Simulation summary

GeLaPt (No. 109) by DFT-PBEsol → London magnetic penetration depth of the defect-free crystal 93 nm, ξ<sub>clean</sub> 53 nm